| Formula | Space group | Theory | Remark | Pugh's ratio B/G | Longitudinal sound velocity [km s⁻¹] | Transverse speed of sound [km s⁻¹] | Average speed of sound [km s⁻¹] | Debye temperature [K] | Lower limit of lattice thermal conductivity [W m-1 K-1] |
|---|---|---|---|---|---|---|---|---|---|
| Ir4InB4 | P4_2/n, no. 86 | DFT-r2SCAN | metallic, and in good metals electrons carry most of the heat | 3.63 | 4.92 | 2.21 | 2.49 | 316 | 0.94 |
| Sc2FeZn6 | C2/m, no. 12 | DFT-r2SCAN | metallic, and in good metals electrons carry most of the heat | 3.35 | 4.57 | 2.11 | 2.38 | 282 | 0.77 |
| Ba2Zn3As2O2 | I4/mmm, no. 139 | DFT-r2SCAN | - | 1.60 | 4.51 | 2.63 | 2.92 | 325 | 0.76 |
| Ca3Ti5O12 | C2/c, no. 15 | r²SCAN+U | - | 2.06 | 7.42 | 4.03 | 4.49 | 577 | 1.6 |
| CaSeO3 (calcium selenite) | P2_1/c, no. 14 | DFT-r2SCAN | - | 1.71 | 5.32 | 3.05 | 3.39 | 417 | 1.1 |
| paranatrolite (Na2Al2Si3O10·3H2O) | - | DFT-r2SCAN | - | 1.80 | 6.17 | 3.49 | 3.88 | 518 | 1.5 |
| La5FeRe3O16 | P-1, no. 2 | r²SCAN+U | - | 2.49 | 5.35 | 2.74 | 3.07 | 388 | 1.1 |
| La3Ag2In4 | C2/m, no. 12 | DFT-r2SCAN | metallic, and in good metals electrons carry most of the heat | 1.73 | 3.76 | 2.15 | 2.39 | 236 | 0.50 |